the study of a defect (r2SCAN, against HSE06's band edges) gives a Ge substitutional on Bi (Ge_Bi) in Bi₂O₂S in Pnnm a defect's formation energy in mid-gap, under the growth that favours it of 0.90 eV.
DFT-r2SCAN gives Gd₃Co₂Ge₄ in C2/m an energy of formation of -0.7 eV/atom.
r2SCAN+rVV10 shifted to the HSE06 gap gives C₁₂H₂₆N₆O₈ in P1̄ a refractive index at 589 nm (at 52° from a) of 1.49, a refractive index at 589 nm (at 48° from c) of 1.66 and a refractive index at 589 nm (at 34° from b) of 1.74.
DFT-r2SCAN predicts that Ti₅Si₄ in Pnma has a volume of 15 Å³/atom.
DFT-r2SCAN predicts that Mg₂Se₃O₈ in C2/c has an electron mass (at 2° from [10−1]) of 0.56 m_e, an electron mass (along b) of 3.4 m_e and an electron mass (at 3° from [101]) of 15 m_e.
r2SCAN+U predicts that Na₂CoCl₄ in Pnma (remark: Some of its fitted couplings may be false, so none of these values can be relied on) has a Neel temperature of 1.6 K, a mean field temperature of 2.3 K, a Curie Weiss temperature of 0.51 K, a magnon bandwidth of 0.62 meV, a fastest magnon speed of 0.19 km/s and a slowest magnon speed of 0.08 km/s.
DFT-r2SCAN gives CsTi₂Ir₈Sb₂ in P4/mmm a density of 13.35 g/cm³, an energy above competing phases of 67 meV/atom, a cohesive energy of 6.11 eV/atom and a states at Fermi level of 0.44 per eV per atom.
DFT (LDA) predicts that TiSn₃S₈ in P3̄m1 has a calculated widest gap near the Fermi level of 0.442 eV and a calculated gap between filled and empty levels of 0.442 eV.
r2SCAN+U predicts that Ba₂PtPuO₆ in C2/m has a volume of 17 Å³/atom.
optPBE-vdW gives the Cu₈Se(100) surface in I4/mmm (7.8 Å thick film) (remark: doubtful: it includes the strain energy of another functional's geometry) a surface energy of 0.9 J/m2.
DFT-r2SCAN predicts that CuAu₆Ga₂ in C2/m has a quadrupole coupling size (Ga) of 15.5 MHz and a highest NQR line (Ga) of 8.53 MHz.
r2SCAN+U shifted to the HSE06 gap gives Na₂FeF₅ in C2/c a refractive index at 589 nm (along c) of 1.42, a refractive index at 589 nm (along b) of 1.45 and a refractive index at 589 nm (perpendicular to the bc plane) of 1.45.
DFT-r2SCAN predicts that Mn₂Co₂Ni₂InGa in P4̄m2 has a states at the Fermi level per eV per atom of its element (Mn 3d) of 0.29, a states at the Fermi level per eV per atom of its element (Co 3d) of 0.28, a states at the Fermi level per eV per atom of its element (Ni 3d) of 0.19, a states at the Fermi level per eV per atom of its element (In 5s) of 0.032, a states at the Fermi level per eV per atom of its element (In 5p) of 0.22 and a states at the Fermi level per eV per atom of its element (Ga 4s) of 0.041.
DFT-r2SCAN predicts that FeRh₄Zn₂Si in P4/mmm has a mean Bader charge (Fe) of 0.75 e, a mean Bader charge (Rh) of -0.62 e, a mean Bader charge (Zn) of 0.49 e and a mean Bader charge (Si) of 0.77 e.
r2SCAN+D3(BJ) predicts that AlBNAs in Amm2 has a calculated band gap of 1.6 eV.
DFT-r2SCAN gives SrRhPdSb₂ in P4/nmm a states at Fermi level with spin-orbit coupling of 0.54 per eV per atom.